We ran PBEsol+DMFT on the ZrCoGe(010) surface [#62] (7.8 Å film) and found that its electronic specific heat coefficient is 7.680 mJ/(mol K²).
We ran PBEsol+DMFT on ordered Hf0.5Ti1.5P [#107] and found that its electronic specific heat coefficient is 4.518 mJ/(mol K²).
When Co2Cu3In5 [P3m1] is calculated with PBEsol+DMFT, the electronic specific heat coefficient is 36.57 mJ/(mol K²).
We ran PBEsol+DMFT on Ca2Co3PdGe2P2 [C2] and found that its electronic specific heat coefficient is 37.90 mJ/(mol K²).
When VHfTaC3 [#107] is calculated with PBEsol+DMFT, the electronic specific heat coefficient is 8.142 mJ/(mol K²).
When Fe5AlSi4 [#123] is calculated with PBEsol+DMFT, the electronic specific heat coefficient is 8.10 mJ/(mol K²).
When Sc2CrReCSi2 [P1] is calculated with PBEsol+DMFT, the electronic specific heat coefficient is 9.583 mJ/(mol K²).
When BaSr2RuSb2O6 [#156] is calculated with PBEsol+DMFT, the electronic specific heat coefficient is 7.88 mJ/(mol K²).
We ran PBEsol+DMFT on Sc3Fe2Cu6Ni [#166] and found that its electronic specific heat coefficient is 83.35 mJ/(mol K²).
When Pd5S [#12] is calculated with PBEsol+DMFT, the electronic specific heat coefficient is 12.150 mJ/(mol K²).
We ran PBEsol+DMFT on V5Se4 [I4/m] and found that its electronic specific heat coefficient is 24.597 mJ/(mol K²).
When Gd3NiAl3Ge2 [P-62m] is calculated with PBEsol+DMFT, the electronic specific heat coefficient is 9.009 mJ/(mol K²).